First-principles data

Formula	Space group	Method	Remark	Result
NbCrSi	P$\bar{6}$2m, No. 189	r2SCAN meta-GGA	-	unit cell volume 132.2 Å³; number of atoms in the cell 9
FeIrCu$_2$	P4mm, No. 99	DFT (PBEsol)	not the ground state	unit cell volume (Z = 1) 47.45 Å³; volume per atom 11.86 Å³
MgNbGa$_2$	P4/mmm, No. 123	SOGGA	-	unit cell volume 64.27 Å³; number of atoms in the cell 4
Ti$_8$Ru$_{13}$Ge$_7$	P4/nmm, No. 129	r2SCAN meta-GGA	-	unit cell volume 781.2 Å³; number of atoms in the cell 56